Compound  Space group  Case  Method  Result
C12H10N2Te2  P1, #1  -  HSE06+D3  calculated min. direct gap 2.559 eV
Ba2ScSnSe5  Cmc2_1, #36  -  r2SCAN+rVV10  calculated band gap with SOC 0.00 eV
Ti2MnRh3  P4/mmm, #123  -  r2SCAN  B0 190 GPa
CaSn2Se3  Immm  +2.25% shear strain between [001] and [010]  DD-RSH-CAM  calculated min. direct gap 0.840 eV